Ir2Pt2GeSi3 in Pm / PET-OMAD-S (machine-learned potential) / cell volume (8 atoms) 118.4 Å³
SrYPb4 in I-4m2 / r²SCAN+SOC / cell volume (12 atoms) 397.9 Å³
Sc3PbC in Pm-3m / r²SCAN+rVV10 / cell volume (5 atoms) 93.15 Å³
cubic RuNiCuGa in #216 / rVV10 / cell volume (16 atoms) 208.1 Å³
RuRh2Pt in C2/m / r2SCAN / cell volume (8 atoms) 112.2 Å³
MoPt5 in P-62m / HSE06 / cell volume 90.37 Å³ / number of atoms in the cell 6
tetragonal Cu2HgSiS4 in #121 / PBEsol / cell volume (Z = 2) 300.1 Å³
hexagonal TaCr2 in #194 / r2SCAN / cell volume 164.1 Å³ / number of formula units Z 4